Simulation summary

MgCd2SSe2 [Cmc21]; SOGGA11; E_form: -0.81 eV/atom
NbFeSn [F-43m]; r2SCAN; E_form: -0.03 eV/atom
delafossite CuInO2 [R-3m]; PBE; E_form: -1.11 eV/atom
SnPtS3Se [Cm]; MS-PBEl (remark: doubtful: it includes the strain energy of another functional's geometry); E_form: -0.32 eV/atom
Nb2H [C222]; PBEsol; E_form: -0.21 eV/atom
Ba3Pd [Imm2]; r2SCAN+rVV10; E_form: -0.24 eV/atom
Ti2PtAgAl2 [P-6m2]; SCAN+rVV10; E_form: -0.71 eV/atom
AlSc2Hf [P4/mmm]; HSE06; E_form: -0.24 eV/atom
Zr4CuAl [I422]; r2SCAN; E_form: -0.24 eV/atom
YScTa2Ir4Sb2P2 [Pm]; TPSS (remark: doubtful: it includes the strain energy of another functional's geometry); E_form: -0.63 eV/atom
NaLuCl4 [Pbcn]; r2SCAN; E_form: -2.42 eV/atom
Tl3Sc(AsO4)2 [P-3m1]; r2SCAN; E_form: -1.71 eV/atom
Heusler MgPd2Sb; PET-OMAD-S (machine-learned potential); E_form: -0.61 eV/atom
TaNbFe4Pt2 [P4/mmm], 2 + 2 superlattice; PET-OMat-S (machine-learned potential); E_form: -0.29 eV/atom
InGa4BSb6 [P3m1]; PET-MAD-S 1.6+D3(BJ) (machine-learned potential); E_form: -0.02 eV/atom
rock-salt BaS [Fm-3m]; B3LYP; E_form: -2.44 eV/atom [expt.: formation enthalpy = -111.2 kcal/mol (291 K)]
C18H15NO2 [P-1]; r2SCAN+rVV10; E_form: -0.10 eV/atom
LiCuZrS3 [P21/m]; r2SCAN; E_form: -1.32 eV/atom
PrPdP [P63/mmc]; r2SCAN; E_form: -1.37 eV/atom
AsTe2 [C2/m]; r2SCAN; E_form: 0.06 eV/atom
Sr2LiAuP2 [Pmm2]; HSE06; E_form: -0.97 eV/atom
Y5In3 [Cmmm]; r2SCAN; E_form: -0.46 eV/atom
Nb2Mo5W5 [P2/m], 1 + 1 superlattice; vdW-DF3-opt2 (remark: doubtful: it includes the strain energy of another functional's geometry); E_form: -0.06 eV/atom
Pb7V4O8F18 [P21/c]; r2SCAN; E_form: -2.63 eV/atom
CuFeO2 [I-4m2]; r2SCAN+U; E_form: -1.16 eV/atom [expt.: CuFeO2 (hexagonal): formation enthalpy = -513 kJ/mol (298 K)]
GaSn3As5 [Cm]; r2SCAN+rVV10; E_form: -0.14 eV/atom
Ba2SrWO6 [C2/m]; r2SCAN; E_form: -3.00 eV/atom
V4FeAl2O [P-3m1]; r2SCAN; E_form: -0.56 eV/atom
W3GaC2 [P63/mmc]; PBEsol; E_form: 0.09 eV/atom
Ca2ScGaSe5 [Cmc21]; r2SCAN; E_form: -1.74 eV/atom
Cd2HgZnS4 [R3m]; r2SCAN; E_form: -0.66 eV/atom
Zr5AlC2 [P-6m2]; SCAN (remark: doubtful: it includes the strain energy of another functional's geometry); E_form: -0.66 eV/atom